Simulation summary

MnGa2 (P4/mmm) / r²SCAN+SOC (remark: other calculations of this phase find no net moment) / M_tot per f.u.: 2.12 Bohr magnetons
Ca3As4 (Fdd2) / r²SCAN+rVV10 / M_tot per f.u.: 0.00 Bohr magnetons
Li3BiSeI4 (P-3m1) / r²SCAN+D4 / M_tot per f.u.: 0.00 Bohr magnetons
GdMo₅O₈ (P2₁/c, #14) / r²SCAN+U / M_tot per f.u.: 0.00 Bohr magnetons
AsCsSr₂ (R3̄m, #166) / r²SCAN+rVV10 / M_tot per f.u.: 1.2 Bohr magnetons
N₂TaW (R3̄m, #166) / DFT-r2SCAN / M_tot per f.u.: 0.00 Bohr magnetons
Al₂LaTh (I4̄m2, #119) / DFT-r2SCAN (remark: the magnetic order is undecided) / M_tot per f.u.: 0.00 Bohr magnetons
F₃₁Fe₉ (P1, #1) / r²SCAN+U / M_tot per f.u.: 5.00 Bohr magnetons
GdNaO₂ (I4₁/amd, #141) / DFT-r2SCAN / M_tot per f.u.: 0.00 Bohr magnetons
half-Heusler MgNiSb / DFT-r2SCAN / M_tot per f.u.: 0.00 Bohr magnetons
AgB3O5 (P-62c) / DFT-r2SCAN / M_tot per f.u.: 0.00 Bohr magnetons
Sc6CoAg2 (Amm2) / DFT-r2SCAN / M_tot per f.u.: 2.00 Bohr magnetons
Ag₂O₃ (disilver trioxide) (Fdd2, #43) / r²SCAN+rVV10 / M_tot per f.u.: 0.00 Bohr magnetons
HfMoS₂Te₂ (P3̄m1, #164) / DFT (LDA) / M_tot per f.u.: 0.00 Bohr magnetons
Al₂Mn₂Si (P4/nmm, #129) / DFT-r2SCAN / M_tot per f.u.: 4.97 Bohr magnetons
HgMg₃Se₄ (P4̄3m, #215) / r²SCAN+rVV10 / M_tot per f.u.: 0.00 Bohr magnetons
GdAs (Fm-3m) / DFT-PBEsol / M_tot per f.u.: 7.0 Bohr magnetons
MnNi2Au (P4/mmm) / DFT-r2SCAN / M_tot per f.u.: 5.29 Bohr magnetons
Pt₅Ti₆Zn (C2/m, #12) / DFT-r2SCAN / M_tot per f.u.: 0.00 Bohr magnetons
CdInLiMgTe₄ (I4̄, #82) / DFT-HSE06 / M_tot per f.u.: 0.00 Bohr magnetons
MnLi5 (Cmmm) / PBEsol+SOC (remark: not the ground state) / M_tot per f.u.: 4.10 Bohr magnetons
NpAu2Ge2 (I4/mmm) / DFT-HSE06 (remark: not the ground state) / M_tot per f.u.: 4.12 Bohr magnetons
Hf3InB (Pm-3m) / DFT-PBE / M_tot per f.u.: 0.00 Bohr magnetons
Al₅Co₂IrNiRu (Amm2, #38) / SOGGA / M_tot per f.u.: 0.00 Bohr magnetons
Na₃Tl₂ (R3̄m, #166) / DFT-r2SCAN / M_tot per f.u.: 0.00 Bohr magnetons
PtHg (P4/mmm) / DFT-r2SCAN / M_tot per f.u.: 0.00 Bohr magnetons
C₂CuMn₇ (P4/mmm, #123) / DFT-r2SCAN (remark: another spin order may be lower) / M_tot per f.u.: 18.76 Bohr magnetons
Ba₃F₁₁Ta (Cmc2₁, #36) / r²SCAN+rVV10 / M_tot per f.u.: 0.00 Bohr magnetons
BaCs₂I₆Sr (P2₁/c, #14) / DFT-r2SCAN / M_tot per f.u.: 0.00 Bohr magnetons
ErAl3(BO3)4 (R32) / r²SCAN0 (remark: 4f moments left out) / M_tot per f.u.: 0.00 Bohr magnetons
Bi₄Hf₃Ni₃ (I4̄3d, #220) / DFT-r2SCAN / M_tot per f.u.: 0.00 Bohr magnetons
NaScS2 (R-3m) / DFT-HSE06 / M_tot per f.u.: 0.00 Bohr magnetons